{"formula": "tetragonal TiGeTe", "sg": "#129", "xc": "r2SCAN+rVV10", "mean interband ε2 from 800 to 2500 nm": 16}
{"formula": "LaPd6Au", "sg": "P4/mmm", "xc": "r2SCAN", "mean interband ε2 from 800 to 2500 nm": 27}
{"formula": "orthorhombic SrAu2Zn", "sg": "#62", "xc": "r2SCAN", "mean interband ε2 from 800 to 2500 nm": 31}
{"formula": "orthorhombic NbW4Mo3", "sg": "#47", "xc": "r2SCAN", "mean interband ε2 from 800 to 2500 nm": 29}